First-principles data

| compound | symmetry | theory | remark | result |
|---|---|---|---|---|
| MgBeSe2 | P-4m2 | PET-OMAD-S (machine-learned potential) | - | unit cell volume 84.64 Å³; number of atoms in the cell 4 |
| Cs3AuI2 | I4/mmm | r2SCAN+rVV10 | - | unit cell volume 639.2 Å³; number of formula units Z 2 |
| dipotassium pentafluoroaluminate | Cmcm | r2SCAN | - | unit cell volume 507.2 Å³; number of formula units Z 4 |
| gallium mononitride | P4_2/mnm | PBEsol | - | unit cell volume (8 atoms) 95.33 Å³ |
| U3VSb5 | P63/mcm | PBE | - | unit cell volume (18 atoms) 439.2 Å³; volume per atom 24.40 Å³ |
| ZrPtSi | Pnma | PET-OMAD-S (machine-learned potential) | - | unit cell volume (Z = 4) 192.6 Å³ |
| YbReMnSb2 | P3m1 | MS2 | doubtful | unit cell volume (Z = 1) 111.6 Å³; volume per atom 22.32 Å³ |
| NbMoInC | P-3m1 | r2SCAN+SOC | - | unit cell volume 121.7 Å³; number of formula units Z 2 |
| HgPb2Cl4 | C2/m | HSE06 | - | unit cell volume (Z = 2) 560.2 Å³; volume per atom 40.01 Å³ |
| AgCu2GeF8 | P-1 | r2SCAN+U | - | unit cell volume (Z = 1) 157.0 Å³ |
| MgZn5O6 | R3 | rigid-ion Morse (force field) | - | unit cell volume (hexagonal axes, 36 atoms) 421.2 Å³ |
| BaIrNiAg | R3m | HSE12+SOC | - | unit cell volume (hexagonal axes, 12 atoms) 269.4 Å³ |
| YNi2In | P6_3/mmc | PBEsol | - | unit cell volume (Z = 2) 137.1 Å³ |
| K2Sn(AsO4)2 | P-3 | r2SCAN | - | unit cell volume 213.5 Å³; number of formula units Z 1 |
| LiBiO2 | P4mm | PBE+D3(BJ) | - | unit cell volume 55.12 Å³; number of atoms in the cell 4; volume per atom 13.78 Å³ |
| Na2AgTlF6 | R3 | HSE06 | - | unit cell volume (hexagonal axes) 464.9 Å³; number of atoms in the cell 30 |
| CaThGa4 | P6/mmm | PBEsol | - | unit cell volume 131.3 Å³; number of formula units Z 1; volume per atom 21.88 Å³ |
| hexagonal LaH3O3 | P6_3/m | PET-OMat-S (machine-learned potential) | - | unit cell volume 145.5 Å³; number of formula units Z 2 |
| Sn3CSi12 | I-4m2 | r2SCAN | - | unit cell volume (Z = 2) 676.6 Å³ |
| RuPdZn2 | Pmm2 | LDA | - | unit cell volume (4 atoms) 53.45 Å³ |
| Li2PbNAs | P4/mmm | LDA | - | unit cell volume 76.51 Å³; number of atoms in the cell 5 |
| Sc6Rh5Al | Immm | r2SCAN | - | unit cell volume (24 atoms) 408.0 Å³ |
| double perovskite Lu2NiMnO6 | - | r2SCAN+U | - | unit cell volume (20 atoms) 210.6 Å³ |
| MoAu3P2 | Pm | r2SCAN+rVV10 | - | unit cell volume 1157 Å³; number of atoms in the cell 72; volume per atom 16.07 Å³ |